At the the Bethe-Salpeter equation (on r²SCAN's bands, from G0W0's gap) level, Cs2AgBiCl6 double perovskite [Fm-3m] shows a theoretical first bright exciton energy (based on the G0W0 gap) of 3.98 eV.